Calculated properties

HISS run on tetragonal CHf₂Mn₂Si₂ (I4/mmm), ISPIN = 1 (remark: doubtful: it includes the strain energy of another functional's geometry) finished: energy difference ΔE with respect to the ferromagnetically initialised state = 770.4 meV per Mn atom
r2SCAN run on tetragonal Ir₆MoTi (P4/mmm), Mössbauer signal from 193Ir nuclei finished: average isomer shift relative to Ir metal = 0.61 mm/s
HSE06 run on Mg2Ga2Se5 (P-3m1) finished: computed band-gap energy = 1.38 eV
r2SCAN+SOC run on triclinic C₁₈H₁₂F₃NO₃ (P-1) finished: energy separation of the spin-split valence bands = 0.00 meV, valence-band spin-splitting coefficient α = 0.00 eV Å, spin splitting ΔCB = 0.00 meV, CB spin-splitting coefficient α = 0.00 eV Å